Sc(SH)S [Cmc2_1] was studied in r2SCAN+rVV10, where its cell volume V equals 316.2 Å³ and its number of atoms in the cell equals 16.

Within PBE+D3(BJ), lithium tantalum sulfide (LiTa2S4) [P-3m1] is found to have a cell volume of 115.8 Å³ and a number of atoms in the cell of 7.

Within DFT-r2SCAN, MgNi2Sn2 [Pmmn] is found to have a volume of the conventional unit cell (Z = 2) of 171.9 Å³.

Nb4MoCN4 [R3m] was studied in DFT-PBE, where its volume of the conventional unit cell (hexagonal axes) equals 324.0 Å³ and its number of formula units Z equals 3.

Ba4ZnCdAs4 [Cm] was studied in DFT-PBEsol, where its cell volume V equals 611.7 Å³ and its number of formula units Z equals 2.

Ba2CoHgO4 [P2/m] was studied in DFT-r2SCAN, where its unit cell volume (8 atoms) equals 187.0 Å³ and its volume per atom equals 23.37 Å³.

LuScAs2 [R-3m] was studied in DFT-r2SCAN, where its cell volume (hexagonal axes) equals 260.0 Å³ and its number of atoms in the cell equals 12.

barium strontium titanium oxide (BaSrTiO4) [C2/m] was studied in DFT-r2SCAN, where its volume of the unit cell (Z = 4) equals 463.1 Å³.

Within PET-OMat-S (machine-learned potential), hafnium vanadium nitride (Hf3VN) [Pm-3m] is found to have a cell volume V (5 atoms) of 85.10 Å³.

Within DFT-HSE06, Ta2As [P-62m] is found to have a volume of the conventional unit cell of 149.3 Å³, a number of atoms in the cell of 9 and a volume per atom of 16.59 Å³.

Na2S [Fm-3m] was studied in rSCAN, where its volume of the conventional unit cell (12 atoms) equals 273.6 Å³.

Within DFT (LDA), cadmium gallium oxide (Cd2Ga2O5) [P-3m1] is found to have a cell volume V of 100.8 Å³, a number of atoms in the cell of 9 and a volume per atom of 11.20 Å³.

Li3AlCrN4 [P-42m] was studied in DFT-r2SCAN, where its cell volume V (9 atoms) equals 86.22 Å³ and its volume per atom equals 9.580 Å³.

cadmium magnesium telluride (Cd5Mg2Te7) [R3m] was studied in DFT-r2SCAN, where its unit cell volume (hexagonal axes) equals 1462 Å³ and its number of formula units Z equals 3.

Within DFT-r2SCAN, NaInCr2O8·2H2O [C2/m] is found to have a cell volume V of 408.6 Å³, a number of atoms in the cell of 36 and a volume per atom of 11.35 Å³.

SiGe2P4 [P2_1/m] was studied in DFT-PBEsol, where its cell volume (14 atoms) equals 313.8 Å³.

Ga5Sn [Cmmm] was studied in PET-OMAD-S (machine-learned potential), where its unit cell volume (Z = 2) equals 232.1 Å³ and its volume per atom equals 19.35 Å³.

elemental silver was studied in BEEF-vdW, where its unit cell volume equals 74.72 Å³ and its number of atoms in the cell equals 4.

Within DFT-r2SCAN, Li4PdP2S8 [P-1] is found to have a unit-cell volume (Z = 1) of 312.4 Å³.

intermetallic SrPdAu4 [P-6m2] was studied in DFT-r2SCAN, where its unit cell volume equals 124.4 Å³ and its number of formula units Z equals 1.

Within DFT-PBEsol, Ge7SSe5Te [R3m] is found to have a volume of the conventional unit cell (hexagonal axes, Z = 3) of 927.6 Å³.

Within DFT-PBEsol, yttrium copper telluride (YCuTe2) [P-3m1] is found to have a cell volume of 98.47 Å³ and a number of atoms in the cell of 4.

Within r2SCAN+rVV10, BC20BrF14 [P-1] is found to have a cell volume V (Z = 2) of 892.8 Å³.

Within HISS, Ti4RuNiAl6 [Imm2] is found to have a cell volume of 353.5 Å³, a number of formula units Z of 2 and a volume per atom of 14.73 Å³.